When KSrSbS4 (P2_1/m) is calculated with r²SCAN+rVV10, the mean Bader basin volume (K) is 21.7 Å³, the mean Bader basin volume (Sr) is 19.3 Å³, the mean Bader basin volume (Sb) is 18.0 Å³ and the mean Bader basin volume (S) is 35.0 Å³.

When Sc5Rh4Zn (P4/mmm) is calculated with r²SCAN, the mean Bader basin volume (Sc) is 10.5 Å³, the mean Bader basin volume (Rh) is 23.6 Å³ and the mean Bader basin volume (Zn) is 22.4 Å³.